{"formula": "rhombohedral MnAg", "sg": "R-3m, No. 166", "xc": "r²SCAN", "remark": "not the ground state", "net magnetic moment per f.u. [Bohr magnetons]": 4.06}